Simulation summary

compound & symmetry & method & result \\
\hline
Al$_{12}$NbZr$_3$ & P4mm & r2SCAN & ⟨V$_{Bader}$⟩(Zr) 16.4 Å^3; ⟨V$_{Bader}$⟩(Nb) 20.8 Å^3; ⟨V$_{Bader}$⟩(Al) 16.6 Å^3 \\
C14 Laves phase DyOs$_2$ & - & r2SCAN & ⟨V$_{Bader}$⟩(Dy) 14.7 Å^3; ⟨V$_{Bader}$⟩(Os) 19.3 Å^3 \\
Mg$_3$Rh$_2$Sr$_4$ & C2/m & r2SCAN & ⟨V$_{Bader}$⟩(Sr) 27.7 Å^3; ⟨V$_{Bader}$⟩(Mg) 23.0 Å^3; ⟨V$_{Bader}$⟩(Rh) 47.6 Å^3 \\
Ag$_6$MgSc$_2$ & C2/m & r2SCAN & ⟨V$_{Bader}$⟩(Sc) 11.5 Å^3; ⟨V$_{Bader}$⟩(Mg) 6.4 Å^3; ⟨V$_{Bader}$⟩(Ag) 22.8 Å^3 \\
ScRhCuZn & I-4m2 & r2SCAN & ⟨V$_{Bader}$⟩(Sc) 9.9 Å^3; ⟨V$_{Bader}$⟩(Rh) 20.2 Å^3; ⟨V$_{Bader}$⟩(Cu) 14.7 Å^3; ⟨V$_{Bader}$⟩(Zn) 13.8 Å^3 \\
C$_{12}$H$_{14}$N$_6$Ni & P-1 & r2SCAN+rVV10 & ⟨V$_{Bader}$⟩(Ni) 11.6 Å^3; ⟨V$_{Bader}$⟩(C) 10.3 Å^3; ⟨V$_{Bader}$⟩(N) 18.9 Å^3; ⟨V$_{Bader}$⟩(H) 5.0 Å^3 \\
Bi$_4$BrNbO$_8$ & Pbcn & r2SCAN & ⟨V$_{Bader}$⟩(Bi) 19.3 Å^3; ⟨V$_{Bader}$⟩(Nb) 9.1 Å^3; ⟨V$_{Bader}$⟩(O) 13.3 Å^3; ⟨V$_{Bader}$⟩(Br) 33.3 Å^3 \\
Ag$_2$O$_{21}$P$_6$Ta$_2$ & P6$_3$/m & r2SCAN & ⟨V$_{Bader}$⟩(Ag) 19.5 Å^3; ⟨V$_{Bader}$⟩(Ta) 8.9 Å^3; ⟨V$_{Bader}$⟩(P) 2.9 Å^3; ⟨V$_{Bader}$⟩(O) 16.5 Å^3 \\
Y3Mg3CuGaAl & P-6 & r2SCAN & ⟨V$_{Bader}$⟩(Y) 18.4 Å^3; ⟨V$_{Bader}$⟩(Mg) 8.7 Å^3; ⟨V$_{Bader}$⟩(Cu) 41.3 Å^3; ⟨V$_{Bader}$⟩(Ga) 38.5 Å^3; ⟨V$_{Bader}$⟩(Al) 41.0 Å^3 \\
FrHTl & R-3m & r2SCAN+rVV10 & ⟨V$_{Bader}$⟩(Fr) 44.9 Å^3; ⟨V$_{Bader}$⟩(Tl) 35.7 Å^3; ⟨V$_{Bader}$⟩(H) 14.0 Å^3 \\
Co$_2$CrZn$_2$ & I4/mmm & r2SCAN & ⟨V$_{Bader}$⟩(Cr) 10.0 Å^3; ⟨V$_{Bader}$⟩(Co) 12.3 Å^3; ⟨V$_{Bader}$⟩(Zn) 12.6 Å^3 \\
Ag$_4$Mg & C2/m & r2SCAN & ⟨V$_{Bader}$⟩(Mg) 6.3 Å^3; ⟨V$_{Bader}$⟩(Ag) 20.3 Å^3 \\
C$_{15}$H$_{20}$N$_2$O$_2$ & C2 & r2SCAN+rVV10 & ⟨V$_{Bader}$⟩(C) 9.3 Å^3; ⟨V$_{Bader}$⟩(H) 5.9 Å^3; ⟨V$_{Bader}$⟩(O) 18.4 Å^3; ⟨V$_{Bader}$⟩(N) 14.4 Å^3 \\
Rh$_2$Ti$_3$Zn & P-3m1 & r2SCAN & ⟨V$_{Bader}$⟩(Ti) 10.3 Å^3; ⟨V$_{Bader}$⟩(Rh) 22.5 Å^3; ⟨V$_{Bader}$⟩(Zn) 14.9 Å^3 \\
Al$_8$GaZn$_2$ & C2/m & r2SCAN & ⟨V$_{Bader}$⟩(Zn) 17.0 Å^3; ⟨V$_{Bader}$⟩(Ga) 19.8 Å^3; ⟨V$_{Bader}$⟩(Al) 15.0 Å^3 \\
CuRh$_{14}$Zn & P4/mmm & r2SCAN & ⟨V$_{Bader}$⟩(Rh) 14.1 Å^3; ⟨V$_{Bader}$⟩(Cu) 10.6 Å^3; ⟨V$_{Bader}$⟩(Zn) 10.3 Å^3 \\
Ga2Ti2O7 & P21/c & r2SCAN & ⟨V$_{Bader}$⟩(Ga) 8.1 Å^3; ⟨V$_{Bader}$⟩(Ti) 8.0 Å^3; ⟨V$_{Bader}$⟩(O) 15.1 Å^3 \\
In$_6$LaSc & P4/mmm & r2SCAN & ⟨V$_{Bader}$⟩(La) 23.4 Å^3; ⟨V$_{Bader}$⟩(Sc) 13.7 Å^3; ⟨V$_{Bader}$⟩(In) 27.0 Å^3 \\
As$_2$H$_3$O$_8$Rb$_3$ & P1 & r2SCAN & ⟨V$_{Bader}$⟩(Rb) 26.2 Å^3; ⟨V$_{Bader}$⟩(H) 1.3 Å^3; ⟨V$_{Bader}$⟩(As) 8.2 Å^3; ⟨V$_{Bader}$⟩(O) 18.2 Å^3 \\
MgTi$_3$ & P-6m2 & r2SCAN & ⟨V$_{Bader}$⟩(Mg) 8.8 Å^3; ⟨V$_{Bader}$⟩(Ti) 21.6 Å^3 \\
B$_2$GaMn$_2$ & Cmmm & r2SCAN & ⟨V$_{Bader}$⟩(Mn) 9.9 Å^3; ⟨V$_{Bader}$⟩(Ga) 13.5 Å^3; ⟨V$_{Bader}$⟩(B) 8.3 Å^3 \\
ordered RaTe$_{0.5}$S$_{0.5}$ & R-3m & r2SCAN+rVV10 & ⟨V$_{Bader}$⟩(Ra) 33.7 Å^3; ⟨V$_{Bader}$⟩(Te) 55.4 Å^3; ⟨V$_{Bader}$⟩(S) 40.9 Å^3 \\
praseodymium arsenide & P4/mmm & r2SCAN+rVV10 & ⟨V$_{Bader}$⟩(Pr) 21.1 Å^3; ⟨V$_{Bader}$⟩(As) 28.3 Å^3 \\
TiMnAl2 & P4/mmm & r2SCAN & ⟨V$_{Bader}$⟩(Ti) 11.7 Å^3; ⟨V$_{Bader}$⟩(Mn) 16.9 Å^3; ⟨V$_{Bader}$⟩(Al) 16.1 Å^3 \\
Pd8GeTe2 & C2/m & r2SCAN & ⟨V$_{Bader}$⟩(Pd) 16.6 Å^3; ⟨V$_{Bader}$⟩(Ge) 13.0 Å^3; ⟨V$_{Bader}$⟩(Te) 19.2 Å^3 \\
AsLa$_6$Pt$_2$Se$_3$ & C2/m & r2SCAN+rVV10 & ⟨V$_{Bader}$⟩(La) 22.8 Å^3; ⟨V$_{Bader}$⟩(Pt) 34.4 Å^3; ⟨V$_{Bader}$⟩(As) 34.2 Å^3; ⟨V$_{Bader}$⟩(Se) 33.9 Å^3 \\
C$_{20}$H$_{12}$B$_2$Br$_2$ & P2$_1$/c & r2SCAN+rVV10 & ⟨V$_{Bader}$⟩(C) 11.1 Å^3; ⟨V$_{Bader}$⟩(H) 6.7 Å^3; ⟨V$_{Bader}$⟩(B) 3.4 Å^3; ⟨V$_{Bader}$⟩(Br) 35.5 Å^3 \\
Nb2Ir2SnGe & Pm & r2SCAN & ⟨V$_{Bader}$⟩(Nb) 14.6 Å^3; ⟨V$_{Bader}$⟩(Ir) 23.6 Å^3; ⟨V$_{Bader}$⟩(Sn) 19.7 Å^3; ⟨V$_{Bader}$⟩(Ge) 17.3 Å^3 \\
C$_{18}$H$_{28}$CuF$_2$N$_4$O$_6$ & P-1 & r2SCAN+rVV10 & ⟨V$_{Bader}$⟩(N) 12.7 Å^3; ⟨V$_{Bader}$⟩(H) 4.9 Å^3; ⟨V$_{Bader}$⟩(Cu) 10.2 Å^3; ⟨V$_{Bader}$⟩(C) 9.6 Å^3; ⟨V$_{Bader}$⟩(O) 17.1 Å^3; ⟨V$_{Bader}$⟩(F) 16.7 Å^3 \\
B$_4$HfTa & Immm & r2SCAN & ⟨V$_{Bader}$⟩(Hf) 10.9 Å^3; ⟨V$_{Bader}$⟩(Ta) 11.9 Å^3; ⟨V$_{Bader}$⟩(B) 8.5 Å^3 \\
P$_3$Ti$_5$ & P6$_3$/mcm & r2SCAN & ⟨V$_{Bader}$⟩(Ti) 10.9 Å^3; ⟨V$_{Bader}$⟩(P) 20.4 Å^3 \\
Cl$_{18}$LuTa$_6$ & R-3 & r2SCAN+rVV10 & ⟨V$_{Bader}$⟩(Lu) 13.3 Å^3; ⟨V$_{Bader}$⟩(Ta) 13.6 Å^3; ⟨V$_{Bader}$⟩(Cl) 27.0 Å^3 \\